* HfMoS2Te2 (P-6m2): DFT-LDA lowest optical phonon at the zone centre (negative if imaginary) 25.59 cm⁻¹
* Na2LiTaS4 (P-42m), +1% uniaxial strain along [100]: HSE06 hybrid DFT lowest optical phonon at the zone centre (negative if imaginary) 49.12 cm⁻¹
* GaF (Imma): PET-OMAD-S+D3(BJ) (machine-learned potential) lowest optical phonon at the zone centre (negative if imaginary) 62.16 cm⁻¹
* AlInO2 (I4mm), -1% uniaxial strain along [110]: DFT (PBEsol) lowest optical phonon at the zone centre (negative if imaginary) 197.7 cm⁻¹, mean electronic relative permittivity 4.896, long-wavelength refractive index (mean over directions) 2.213
* Nb6Cu3Ag (Amm2), -1.5% biaxial strain in the (010) plane: DFT (PBEsol) lowest optical phonon at the zone centre (negative if imaginary) 54.32 cm⁻¹
* TaNiSi (F-43m), +2% biaxial strain in the (001) plane: DFT (PBEsol) lowest optical phonon at the zone centre (negative if imaginary) 223.3 cm⁻¹, resistivity from phonons at 300 K (in the basal plane) 62.78 μΩ cm, resistivity from phonons at 300 K (along c) 58.24 μΩ cm, electron-phonon coupling constant λ 1.051, electrons' mean free path at 300 K 1.733 nm
* CsAcSe2 (P63/mmc), on the lattice of CsAcS2: DFT (PBEsol) lowest optical phonon at the zone centre (negative if imaginary) 34.09 cm⁻¹, mean electronic relative permittivity 5.466, long-wavelength refractive index (mean over directions) 2.338, birefringence (extraordinary less ordinary index) -0.146
* Hf2SnS2Se4 (P3m1): rVV10 lowest optical phonon at the zone centre (negative if imaginary) 17.63 cm⁻¹
* Mn2InP2 (Cmmm), on the lattice of Mn2InB2: r2SCAN meta-GGA lowest optical phonon at the zone centre (negative if imaginary) -168.7 cm⁻¹
* SC16 GaAs, +2.25% biaxial strain in the (111) plane: r2SCAN meta-GGA (remark: doubtful: differences from other cells or methods may come from unequal k-meshes, smearings or other settings) lowest optical phonon at the zone centre (negative if imaginary) 70.08 cm⁻¹
* KRbMg3GeP4 (P2): PET-MAD-S 1.6+D3(BJ) (machine-learned potential) lowest optical phonon at the zone centre (negative if imaginary) 64.40 cm⁻¹
* PdAu2In (Fm-3m): HSE06 hybrid DFT lowest optical phonon at the zone centre (negative if imaginary) 90.84 cm⁻¹
* CrB4 (Immm), +0.8% uniaxial strain along [100]: HSE06 hybrid DFT lowest optical phonon at the zone centre (negative if imaginary) 375.3 cm⁻¹
* Ag2CdSe4 (I41/a), at 6 GPa: r2SCAN meta-GGA lowest optical phonon at the zone centre (negative if imaginary) -33.06 cm⁻¹
* Cd5S2Se2Te (I-4m2): r2SCAN meta-GGA lowest optical phonon at the zone centre (negative if imaginary) 30.26 cm⁻¹, mean lattice thermal conductivity at 300 K 4.209 W/(m K), lattice thermal conductivity across the c axis at 300 K 4.729 W/(m K), mean lattice thermal conductivity at 300 K with a single isotope of each element 4.272 W/(m K)
* hexagonal Sb2Te (P-3m1), +0.8% uniaxial strain along [1-100]: rVV10 lowest optical phonon at the zone centre (negative if imaginary) 25.60 cm⁻¹